Calculated properties

[PBEsol+DMFT at 600 K with no U on the anions, paramagnetic, at long wavelengths] manganese orthoborate (Pnnm, orthorhombic): static electronic refractive index (DFT+DMFT) = 1.794; vs measured: refractive index = 1.792 (jimboite, at 589 nm, least principal value)